crystal, symmetry, method, result
NaNbO₃, "Pc, monoclinic", PBEsol, unit cell volume 475.6 Å³; number of formula units Z 8
C₃H₁₂AlN, "R3m, rhombohedral", r²SCAN+D3(BJ), unit cell volume (hexagonal axes) 471.2 Å³; number of atoms in the cell 51
Mn₇O₁₂Ta, "Im-3, cubic", r2SCAN, unit cell volume 398.8 Å³; number of formula units Z 2
Br₃ClLi₄, "Pm-3m, cubic", PBEsol, unit cell volume 152.2 Å³; number of formula units Z 1